Compound; Space group; System; Theory; Result
KNa2BiBr6; R3; (0001) in-plane biaxial strain of +1.6%; HSE06; out-of-plane strain ε⊥ for the (0001) orientation -1.627 %
MgGexSi1−xAs2 (x = 0.125); I-42d; random alloy; r²SCAN; "average first-neighbour Ge–As interatomic distance 2.43 angstrom; average first-neighbour Si–As interatomic distance 2.36 angstrom"
Y3Cu3Al8; Immm; -; r²SCAN; "Y 4d PDOS at EF (states/eV/Y atom) 0.83; Cu 3d PDOS at EF (states/eV/Cu atom) 0.11; Al 3p PDOS at EF (states/eV/Al atom) 0.21"
Rb2TiO3; Cmce; -; r²SCAN; "average volume of rubidium atoms by Bader partitioning 26.7 Å^3; average volume of titanium atoms by Bader partitioning 8.5 Å^3; average volume of oxygen atoms by Bader partitioning 19.2 Å^3"